Calculated properties

formula & symmetry & method & result \\
\hline
RaCo$_2$(PO$_4$)$_2$·H$_2$O & C2 & r2SCAN+U & magnitude of m$_s$(Co) with SOC 2.59 Bohr magnetons \\
sodium trichloride & Pnma & r²SCAN & electron mass parallel to the a-axis 2.7 m₀; electron mass parallel to the c-axis 3.2 m₀; m$_e$*[010] 10 m₀ \\